{"formula": "BaRhPdBi2", "sg": "P21/m", "xc": "DFT (PBEsol)", "unit cell volume (Z = 2) [Å³]": 249.2}
{"formula": "Ag3AsO4", "sg": "C2/c", "xc": "r2SCAN meta-GGA", "conventional cell volume (32 atoms) [Å³]": 469.8, "volume per atom [Å³]": 14.68}
{"formula": "γ-indium(II) selenide", "xc": "PBE+D3(BJ)", "unit cell volume (hexagonal axes) [Å³]": 351.8, "number of atoms in the cell": 12, "volume per atom [Å³]": 29.32}
{"formula": "NiSn2", "sg": "Fm-3m", "xc": "r2SCAN meta-GGA", "conventional cell volume [Å³]": 241.9, "number of formula units Z": 4}